{"formula": "YAsO₃", "sg": "P2₁/m", "xc": "r2SCAN+rVV10", "unit cell volume [Å³]": 124.0, "number of formula units Z": 2, "volume per atom [Å³]": 12.40}